DFT results

According to r²SCAN+U, Ca2PtPuO6 (space group C2/m, monoclinic) has a magnetic polarization J of 0.17 T. According to HSE06 hybrid DFT, Rb2TiBr4Cl2 (space group I4/mmm, tetragonal) has a calculated band gap Eg of 2.54 eV. At the r2SCAN meta-GGA level, TiVMo (space group P3m1, trigonal) shows a modulus of rigidity (G) of 60.2 GPa, a Young's modulus of 162 GPa, a transverse contraction ratio of 0.34, a density of 7.12 g/cc, an incompressibility K of 170 GPa and a Ranganathan–Ostoja-Starzewski anisotropy index of 0.68. According to r2SCAN meta-GGA, Ti_{Mg} in NiAs-type magnesium telluride (space group P6_3/mmc, hexagonal) (substitution level 1/36) has a unit cell dimension a of 4.210 Å, a cell length c of 6.849 Å, a ⟨d⟩ from the doped site to its 6 NNs of 2.949 Å and a relative change in volume per atom of -0.201 %. According to r²SCAN + spin-orbit coupling, SbP5 (space group Cm) has a spin splitting of the valence band of 34 meV, a magnitude of the conduction-band spin splitting of 3 meV and a CB spin-splitting coefficient α of 0.15 eV Å. According to r²SCAN+rVV10, actinium oxyfluoride (AcOF) (space group F-43m, cubic) has an incompressibility of 118 GPa. At the r2SCAN meta-GGA level, Ba2CoNi4Ge4 (space group C2/m, monoclinic) shows a product of resistivity and electron mean free path along the least favourable axis of 47.5 ×10⁻¹⁶ Ω m². According to r2SCAN meta-GGA, AgTlInAlF6 (space group F-43m, cubic) has a V/N of 15.3 Å3/atom. At the r²SCAN+rVV10 level, AcAgS2 (space group P-42_1m, tetragonal) shows an E_f of -1.59 eV per atom. At the Stillinger-Weber (force field) level, HgZnTe2 (space group P-4m2) shows a V/N of 30.9 Å3/atom. According to r²SCAN+rVV10, a-Te0.56As0.3Se0.14 (remark: a learned potential made the glass) has a density of 5.32 g/cc. At the r2SCAN meta-GGA level, NaNd2RuO6 (space group P2_1/c, monoclinic) (calculated at 600 K) shows a percentage ratio of third-order to harmonic forces under classical thermal sampling of 22, a 4ph percentage of the scattering rate of heat-carrying modes of 14 and a coherence contribution to lattice thermal conductivity in percent of 28. At the vdW-DF2 level, BaMgAsBr (space group P4/nmm, tetragonal) (remark: without LO-TO splitting) shows a top zone-centre optical mode of 260 cm^-1. At the r²SCAN+rVV10 level, Sr6NiRh (space group C2/m) shows a magnetic polarization J of 0.003 T and a P(EF) of -1 %. According to r²SCAN+rVV10, P63/mmc InSe(0001) on P4/nmm SrHBr(001) has an ideal work of separation of 0.17 J m-2, a d_min (film–substrate) of 3.60 Å and a potential step due to the interface dipole of -0.02 eV. At the r²SCAN with HSE06 band edges level, N_{O} in ordered Sn0.25Ge0.75O2 (space group Immm, orthorhombic) (4j position, fractional coordinates 0.5, 0, 0.31, at the defect's most favourable allowed chemical potentials) shows an E_form (EF at midgap) of 2.41 eV.